Calculated properties

With r²SCAN, with independent particles, we obtain for the scandium osmium boride ScOsB$_{2}$ in Pnma, No. 62 a k$_{film}$(365 nm) of 2.23 and a 365 nm refractive index (RI) of the film of 3.13.

Calculations on Hf$_{4}$CoPt intermetallic in I422, No. 97 with r²SCAN, with independent particles yield a k$_{film}$(365 nm) of 2.54 and a 365 nm refractive index (RI) of the film of 2.13.

With r²SCAN, with independent particles, we obtain for NiHf2N2 in I4/mmm a k$_{film}$(365 nm) of 1.33 and a 365 nm refractive index (RI) of the film of 2.65.

With r²SCAN, with independent particles, we obtain for the zirconium niobium carbide ZrNb$_{2}$C$_{2}$ in Immm, No. 71 a k$_{film}$(365 nm) of 2.06 and a 365 nm refractive index (RI) of the film of 2.79.

Calculations on B3 BeTe with r²SCAN with the gap of HSE06, with independent particles yield a k$_{film}$(365 nm) of 0.00 and a 365 nm refractive index (RI) of the film of 3.05.

With r²SCAN with the gap of HSE06, with independent particles, we obtain for Tl$_{3}$GeTe$_{3}$ in P$\bar{1}$, No. 2 a k$_{film}$(365 nm) of 2.33 and a 365 nm refractive index (RI) of the film of 3.53.

Calculations on ilmenite AgSbO3 in R-3 with r²SCAN with the gap of HSE06, with independent particles yield a k$_{film}$(365 nm) of 0.12 and a 365 nm refractive index (RI) of the film of 2.13.

Calculations on the platinum silicide PtSi$_{2}$ in Cmce, No. 64 with r²SCAN, with independent particles yield a k$_{film}$(365 nm) of 3.03 and a 365 nm refractive index (RI) of the film of 3.13.

Calculations on the thallium iridium oxide Tl$_{2}$Ir$_{2}$O$_{7}$ in Fd$\bar{3}$m, No. 227 with r²SCAN, with independent particles yield a k$_{film}$(365 nm) of 1.17 and a 365 nm refractive index (RI) of the film of 2.17.

With r²SCAN, with independent particles, we obtain for Heusler ScNi$_{2}$Al a k$_{film}$(365 nm) of 2.11 and a 365 nm refractive index (RI) of the film of 2.28.